Crystal; Space group; Theory; Result
Zn2HgMg2Se5; No. 5; r2SCAN+rVV10; "unit cell volume 500.6 Å³; number of formula units Z 2"
zincblende CdSe; No. 216; vdW-DF-cx; "unit cell volume 227.5 Å³; number of atoms in the cell 8"
ZrSiO4; No. 141; HSE06; "unit cell volume 261.3 Å³; number of formula units Z 4"
Cr2CN; No. 187; PET-OMat-S (machine-learned potential); unit cell volume (Z = 1) 33.02 Å³